First-principles data

| Formula | Space group | System | Functional | Remark | Result | measured |
|---|---|---|---|---|---|---|
| BaIrZn₂Ga | P4/mmm, #123 | - | DFT-r2SCAN | - | density of states at the Fermi level 0.28 per eV per atom | - |
| Ba₂CuAsP | Cmc2₁, #36 | - | r2SCAN+rVV10 | - | V/N 29.2 Å³ per atom | - |
| Zn2Ge2As3P | C2 | V on Zn's site | r2SCAN with HSE06 band edges | - | free-to-bound emission linewidth at room temperature (hole capture in charge state 0) 0.21 eV | - |
| AgAu3Ge | C2/c | on the lattice of AgAu3Sn | DFT-PBEsol | - | density of electronic states g(E) within roughly 0.2 eV on either side of the Fermi level 0.303 states/eV per atom | - |
| GaAs/AlAs on In0.3125Ga0.6875As(001) | - | - | HSE06+SOC | - | Ec(second layer) - Ec(first layer) 0.247 eV; Ev(first layer) - Ev(second layer) 0.597 eV; computed band gap Eg of the first layer 0.954 eV; computed band gap Eg of the second layer 1.80 eV | the interface of GaAs with AlAs: conduction band offset 0.29 eV (AlAs's edge is the higher, 300 K), valence band offset 0.45 eV (in size, film, (100) face, grown by MBE) |
| interface between a-Zr₀.₆Si₀.₄O₁.₇₁N₀.₁₉ and 4H-SiC | - | - | r2SCAN with hybrid band edges | a learned potential made the glass | valence band offset (barrier for holes from the semiconductor into the insulator) 1.942 eV | - |
| FePd2O6 | P-31m | - | r2SCAN+rVV10 | - | Fe RMS displacement per axis at 298 K 0.086 Å; Pd RMS displacement per axis at 298 K 0.075 Å; O RMS displacement per axis at 298 K 0.090 Å | - |
| Ag₂In₂SiSe₆ | Cc, #9 | - | r2SCAN+rVV10 shifted to the HSE06 gap | - | refractive index nb at 589 nm 2.89; principal refractive index at 589 nm (axis inclined 9° to c) 2.92; RI at 589 nm (almost normal to the bc plane) 2.97 | - |
| Ti₆VTe₂ | P-62m, #189 | - | DFT-r2SCAN | - | electric field gradient (EFG) Vzz at vanadium nuclei 3.98 ×10²¹ V/m²; asymmetry parameter η of the V EFG tensor 0.00; V NQCC (absolute value) 5.01 MHz; highest V NQR frequency 1.07 MHz; electric field gradient (EFG) Vzz at tellurium nuclei -4.11 ×10²¹ V/m²; asymmetry parameter η of the Te EFG tensor 0.00 | - |
| CsPu₂Cl₈ | P4/mmm, #123 | - | r2SCAN+rVV10 | - | magnetisation μ0M 0.30 T | - |
| C₂H₆FeO₆ | P2₁/c, #14 | - | r2SCAN+U+rVV10 | - | n(O 2p) per atom summed over filled states 4.9; centre of gravity of the occupied O 2p states with respect to the top of the valence band -5.29 eV | - |
| TiO₂-II | Pbcn, #60 | Hᵢ | r2SCAN with HSE06 band edges | further charges may be stable | transition level ε(+/0) measured from the VBM 3.76 eV; transition level ε(+/0) measured down from the CBM 0.43 eV | - |
| K4Ni3O6 | P1 | - | r2SCAN+U | - | n(K 3p) per atom summed over filled states 5.9; centre of gravity of the occupied K 3p states with respect to the top of the valence band -13.14 eV; n(Ni 3d) per atom summed over filled states 8.2; centre of gravity of the occupied Ni 3d states with respect to the top of the valence band -3.11 eV; n(O 2p) per atom summed over filled states 5.1; centre of gravity of the occupied O 2p states with respect to the top of the valence band -2.99 eV | - |
| CuAu-I ordered InGaAs₂ | P-4m2, #115 | (Be_{Ga}–V_{As}) defect complex, compositionally ordered alloy | DFT-HSE06 | - | pairing energy (> 0 is attractive) for EF at the VBM 0.68 eV; pairing energy (> 0 is attractive) for EF at midgap 0.59 eV; pairing energy (> 0 is attractive) for EF at the CBM 0.59 eV; pairing energy (> 0 is attractive) for neutral pair from neutral constituents 1.22 eV | - |
| KNaPo | P4/nmm, #129 | - | PET-MAD-S 1.6 (machine-learned potential) | - | Voigt–Reuss–Hill shear modulus 9.06 GPa; VRH-averaged elastic modulus E 22.83 GPa; elastic stiffness constant C11 31.53 GPa; elastic stiffness constant C12 4.65 GPa; elastic stiffness constant C13 11.33 GPa; elastic stiffness constant C33 24.42 GPa | - |
| Sc2WO6 | P2/c | - | r2SCANh | - | computed energy gap including spin-orbit interaction 4.44 eV; decomposition energy (negative if stable) 6 meV atom⁻¹ | - |